Pt4Rh4Mo (space group No. 1)
functional: r2SCAN
DOS at the Fermi level: 1.05 per eV per atom

PbPdCa (space group No. 62)
functional: r2SCAN
DOS at the Fermi level: 0.43 per eV per atom